We ran r2SCAN+rVV10 on β-germanium(IV) selenide (P2_1/c) and found that its Ge 4s orbital occupancy per atom is 1.3, its Ge 4s-band center vs. VBM (occupied states) is -9.28 eV, its Ge 4p orbital occupancy per atom is 2.2, its Se 4p orbital occupancy per atom is 4.3 and its Se 4p-band center vs. VBM (occupied states) is -2.11 eV.

We ran r2SCAN on EuSbO4 (P21/c) and found that its Sb 5p orbital occupancy per atom is 1.1, its Sb 5p-band center vs. VBM (occupied states) is -5.04 eV, its O 2p orbital occupancy per atom is 5.0 and its O 2p-band center vs. VBM (occupied states) is -2.63 eV.

When hexagonal CsMnBr3 (caesium manganese bromide) (P6_3/mmc) is calculated with r2SCAN+U+rVV10, the Cs 5p orbital occupancy per atom is 6.0, the Cs 5p-band center vs. VBM (occupied states) is -7.05 eV, the Mn 3d orbital occupancy per atom is 5.2, the Mn 3d-band center vs. VBM (occupied states) is -3.15 eV, the Br 4p orbital occupancy per atom is 5.6 and the Br 4p-band center vs. VBM (occupied states) is -1.84 eV.

When CaZn2GaAl (I-4m2) is calculated with r2SCAN, the Zn 3d orbital occupancy per atom is 9.9, the occupied Zn 3d band center relative to the Fermi level is -7.57 eV, the Ga 4s orbital occupancy per atom is 1.3, the occupied Ga 4s band center relative to the Fermi level is -6.35 eV, the Ga 4p orbital occupancy per atom is 3.0 and the occupied Ga 4p band center relative to the Fermi level is -3.02 eV.

When monoclinic Nb2Mo8Ga intermetallic (C2/m) is calculated with r2SCAN, the Ga 4p orbital occupancy per atom is 2.3 and the occupied Ga 4p band center relative to the Fermi level is -3.36 eV.

When AgScCr2O8·2H2O (P-1) is calculated with r2SCAN, the Ag 4d orbital occupancy per atom is 9.8, the Ag 4d-band center vs. VBM (occupied states) is -1.39 eV, the Sc 3d orbital occupancy per atom is 1.1, the Sc 3d-band center vs. VBM (occupied states) is -4.23 eV, the Cr 3d orbital occupancy per atom is 3.9 and the Cr 3d-band center vs. VBM (occupied states) is -4.78 eV.

We ran r2SCAN on HfCrIn5 (P4/mmm) and found that its In 5p orbital occupancy per atom is 2.1 and its occupied In 5p band center relative to the Fermi level is -3.65 eV.

We ran r2SCAN on orthorhombic cesium rubidium cadmium germanide (CsRbCdGe) (Amm2) and found that its Cs 5p orbital occupancy per atom is 6.0, its Cs 5p-band center vs. VBM (occupied states) is -10.16 eV, its Rb 4p orbital occupancy per atom is 6.0, its Rb 4p-band center vs. VBM (occupied states) is -12.94 eV, its Cd 4d orbital occupancy per atom is 10 and its Cd 4d-band center vs. VBM (occupied states) is -8.83 eV.

We ran r2SCAN+U on tetragonal potassium sodium plutonium fluoride (K2NaPuF8) (I4/mmm) and found that its K 3p orbital occupancy per atom is 6.0, its K 3p-band center vs. VBM (occupied states) is -9.21 eV, its Pu 6d orbital occupancy per atom is 1.2, its Pu 6d-band center vs. VBM (occupied states) is -2.77 eV, its Pu 5f orbital occupancy per atom is 4.4 and its Pu 5f-band center vs. VBM (occupied states) is -1.17 eV.

When scheelite-type NaLaMo2O8 (I-4) is calculated with r2SCAN, the La 5d orbital occupancy per atom is 1.0, the La 5d-band center vs. VBM (occupied states) is -2.78 eV, the La 4f orbital occupancy per atom is 0.2, the La 4f-band center vs. VBM (occupied states) is -1.73 eV, the Mo 4d orbital occupancy per atom is 3.4 and the Mo 4d-band center vs. VBM (occupied states) is -3.63 eV.

We ran r2SCAN on tetragonal LiRhGa5 intermetallic (P4/mmm) and found that its Rh 4d orbital occupancy per atom is 8.4, its occupied Rh 4d band center relative to the Fermi level is -3.04 eV, its Ga 4s orbital occupancy per atom is 1.1, its occupied Ga 4s band center relative to the Fermi level is -6.52 eV, its Ga 4p orbital occupancy per atom is 2.0 and its occupied Ga 4p band center relative to the Fermi level is -3.88 eV.

We ran r2SCAN+rVV10 on C12H9N5PtS2 (P-1) and found that its H 1s orbital occupancy per atom is 0.6, its H 1s-band center vs. VBM (occupied states) is -6.45 eV, its S 3p orbital occupancy per atom is 4.2 and its S 3p-band center vs. VBM (occupied states) is -3.23 eV.

We ran r2SCAN on tetragonal ordered SrAg2Ga0.5Al1.5 (P-4m2) and found that its Ag 4d orbital occupancy per atom is 9.8, its occupied Ag 4d band center relative to the Fermi level is -5.41 eV, its Ga 4s orbital occupancy per atom is 1.4, its occupied Ga 4s band center relative to the Fermi level is -6.09 eV, its Ga 4p orbital occupancy per atom is 2.6 and its occupied Ga 4p band center relative to the Fermi level is -2.48 eV.

When monoclinic Ca3Au intermetallic (P2_1/m) is calculated with r2SCAN, the Au 5d orbital occupancy per atom is 9.9 and the occupied Au 5d band center relative to the Fermi level is -4.92 eV.

When tetragonal ScRhInAl4 intermetallic (P4/mmm) is calculated with r2SCAN, the Sc 3d orbital occupancy per atom is 2.1, the occupied Sc 3d band center relative to the Fermi level is -2.08 eV, the Rh 4d orbital occupancy per atom is 8.5, the occupied Rh 4d band center relative to the Fermi level is -3.62 eV, the In 5s orbital occupancy per atom is 1.0 and the occupied In 5s band center relative to the Fermi level is -6.48 eV.

We ran r2SCAN on Zr12In3Al (P4/mmm) and found that its Al 3p orbital occupancy per atom is 2.4 and its occupied Al 3p band center relative to the Fermi level is -2.23 eV.